Calculated properties

When Sr4Bi2N (I4/mmm) is calculated with r2SCAN+rVV10, the plasma frequency ωp is 2.11 eV, the Fermi velocity vF (rms) is 3.36 ×10⁵ m/s, the ρλ is 38.4 ×10⁻¹⁶ Ω m², the lowest Drude plasma frequency is 1.69 eV, the highest plasma frequency ωp in any direction is 2.29 eV and the best-axis ρλ is 32.8 ×10⁻¹⁶ Ω m².